r2SCAN+rVV10 run on RaScPb in I4/mmm, #139 finished: E_form = -0.5 eV/atom
r2SCAN run on Li4Ni3Zn3 in R3m, #160 finished: E_form = -0.1 eV/atom
r2SCAN+U+rVV10 run on Cu3MoCl6 in P31m, #157 finished: D_calc = 3.88 g cm⁻³, ΔE vs. competing phases = 71 meV per atom
r2SCAN, of the electrons alone, at long wavelengths run on CaNH in Pnma finished: index of refraction = 2.084, birefringence = 0.097
r2SCAN run on Li2MgSn in Fm-3m, #225 finished: room-temperature resistivity = 19 μΩ-cm
r2SCAN+D3 run on PNH3Br3 in Cm, #8 finished: net spin moment = 0.0 Bohr magnetons per atom
PBEsol, for the best-conducting or the mean polarisation run on BaPt2B in P4/mbm, #127, wavelength: 633, thickness: 10 finished: first plasmon energy Ep (best-conducting or mean polarisation) = 0.91 eV
PBEsol run on delafossite copper gallium oxide in R-3m, #166, +1.2% biaxial strain in the (0001) plane finished: E_strain = 2.447 meV per atom, mean in-plane stress σ∥ (positive = tensile) = 3.238 GPa
r2SCAN run on Rb3Ac2Ta3O12 in R3m finished: cell volume per atom = 16 Å³ per atom
r2SCAN+D4 run on AsHBr2 in P21 finished: D_calc = 3.97 g cm⁻³, ΔE vs. competing phases = 26 meV per atom
PBEsol run on fluorite-type barium fluoride, -1.2% uniaxial strain along [001] finished: E_strain = 0.640 meV per atom, longitudinal stress in uniaxial tension (+) or compression (−) = -0.794 GPa
r2SCAN+U run on FeIn3O6 in P-6m2, #187 finished: cell volume per atom = 13 Å³ per atom
r2SCANh run on Rb2NbSCl5 in Cm, #8 finished: net spin moment = 0.0 Bohr magnetons per atom
r2SCAN run on ordered RbMg0.5Cd0.5F3 in P4/mmm, #123 finished: D_calc = 4.55 g cm⁻³, cohesive energy (E_coh) = 4.06 eV/atom
a learned potential, quasi-harmonic to first order, on a structure that the potential relaxed and DFT didn't run on CaCo2B2 in I4/mmm, #139 finished: MLIP-predicted c-axis CTE at room temperature = 13.4 10⁻⁶/K
r2SCAN+U run on tetragonal Ruddlesden–Popper La4310 finished: D_calc = 7.17 g cm⁻³, ΔE vs. competing phases = 7 meV per atom, electronic DOS g(EF) = 0.10 per eV per atom; vs experiment: La4Ni3O10 (Fmmm): density = 7.16 g/cm³ (powder, 298 K, from literature cell parameters, X-ray density)
PBE run on Li3Ag in Fm-3m, #225 finished: cell volume per atom = 17 Å³ per atom
HSE06 run on MgHF in C2/m finished: net spin moment = 0.0 Bohr magnetons per atom
r2SCAN run on Heusler LuPd2Pb in Fm-3m, #225 finished: phonon-limited resistivity at room temperature along the most conductive direction (r2SCAN) = 45.59 μΩ-cm, resistivity ratio of the least conductive to the most conductive direction at the r2SCAN level = 1, phonon contribution to the resistivity at 77 K (Ziman formula, r2SCAN meta-GGA) = 10.99 μΩ-cm, phonon-limited temperature coefficient of resistivity α (r2SCAN, 300 K) = 0.337 % per K, Drude relaxation time at room temperature (r2SCAN) = 3.7 fs, intraband plasma energy at the r2SCAN level = 5.37 eV
r2SCAN run on rock-salt lead selenide finished: longitudinal sound velocity vl (polycrystalline) = 3.388 km s⁻¹, transverse sound velocity vt of the polycrystalline aggregate = 1.916 km s⁻¹, Debye temperature (elastic) = 205.8 K; vs experiment: longitudinal speed of sound = 3200 m/s (300 K, ultrasonic pulse-echo), transverse speed of sound = 1.76 km/s (NaCl type), Debye temperature = 144 K
r2SCAN run on CdIn2Se4 (cadmium indium selenide) in I-42m, #121 finished: computed energy gap = 1.2 eV; vs experiment: CdIn2Se4 (α, P-42m): band gap = 1.55 eV (indirect, photoconductivity)
PW91 run on B1 barium sulfide, +1% biaxial strain in the (001) plane (remark: doubtful) finished: electron effective mass m* = 0.46 m₀
r2SCAN+D4 run on SbIO2F4 in P-1, #2 finished: computed Eg^dir = 2.28 eV
r2SCAN+rVV10 run on KAg3S2 in P-3m1 finished: net spin moment = 0.0 Bohr magnetons per atom
PBEsol+DMFT at 600 K with J = 0.2 eV, paramagnetic run on Cs3Ru2O8 in R-3m, #166, j: 0.2, double counting: following, kelvin: 600 finished: DMFT-calculated electronic gap of the paramagnet = 0.0 eV, maximum single-axis long-lived local moment of the paramagnetic phase from DMFT = 0.7 Bohr magnetons, largest instantaneous local magnetic moment along one axis from DMFT = 1.66 Bohr magnetons
r2SCAN, of the electrons alone, at long wavelengths run on Sr4As2O in I4/mmm, #139 finished: birefringence = 0.091, index of refraction = 2.590
GFN1-xTB (tight binding) run on zinc-blende boron phosphide in F-43m, #216, -0.75% biaxial strain in the (110) plane finished: hole conductivity effective mass (directional harmonic mean) = 0.240 m₀, E_strain = 1.675 meV per atom, mean in-plane stress σ∥ (positive = tensile) = -3.054 GPa
r2SCAN+rVV10 run on Co3CrO4(OH)4 in P2_12_12_1, #19 finished: D_calc = 5.41 g cm⁻³, ΔE vs. competing phases = 44 meV per atom, cohesive energy (E_coh) = 4.60 eV/atom
r2SCAN+U run on K3Mn2Cl7 in I4/mmm, #139 finished: D_calc = 2.46 g cm⁻³, ΔE vs. competing phases = 5 meV per atom; vs experiment: density = 2.45 g/cm³ (K3Mn2Cl7 type, tetragonal, pycnometry)
PET-OMat-S (machine-learned potential) run on Nb2CS MAX phase in P63/mmc finished: cell volume per atom = 14 Å³ per atom
PBE run on Na3AuCd2S2 in R-3m, #166 finished: net spin moment = 0.0 Bohr magnetons per atom
r2SCAN run on Ca2ReTcO6 in R-3, #148 finished: maximum local magnetic moment = 1.45 Bohr magnetons, magnetisation μ0M = 0.00 T